DFT results

compound & space group & method & remark & result \\
\hline
YPdAs & F-43m & DFT (PBEsol) & - & softest optical mode frequency at q = 0 (negative if unstable) 153.7 cm⁻¹; directionally averaged lattice thermal conductivity κL at room temperature 4.967 W/(m K); average κL at room temperature (isotopically pure) 5.000 W/(m K) \\
Ta3TeBr7 & Cm & HSE06 hybrid DFT & - & computed electronic band gap 1.46 eV \\
monoclinic RbY(NH2)4 & C2/c, #15 & r2SCAN meta-GGA & - & Rb 4p orbital occupancy per atom 6.0; occupied Rb 4p band centre relative to the VBM -10.00 eV; Y 4d orbital occupancy per atom 1.2; occupied Y 4d band centre relative to the VBM -2.16 eV; N 2p orbital occupancy per atom 4.4; occupied N 2p band centre relative to the VBM -2.62 eV \\
amorphous Al61Si26Ta13 oxide & - & r²SCAN+rVV10 & a learned potential made the glass & high-frequency dielectric constant 2.84; static permittivity εs 7.97 \\